When MgGa2Te4 (magnesium gallium telluride) (P-42m) is calculated with r²SCAN+rVV10, the mean on site force constant (Mg) is 89 N/m, the mean on site force constant (Ga) is 119 N/m and the mean on site force constant (Te) is 104 N/m.

When RuPtO4 (ruthenium platinum oxide) (Cmmm) is calculated with hybrid DFT (HSE06) (remark: doubtful: the run may have ended in a false, metastable or unconverged electronic or spin state), the lowest optical phonon at the zone centre (negative if imaginary) is -1308 cm⁻¹.